Calculated properties

A (110) slab of ordered Ge₀.₄Si₀.₆ (C2/c, no. 15) (d_slab = 9.3 Å, hydrogen termination) was studied in HSE06, where its distance between the slab's top and bottom atomic planes, not counting H equals 8.693 Å and its shortest distance between non-H atoms equals 2.337 Å.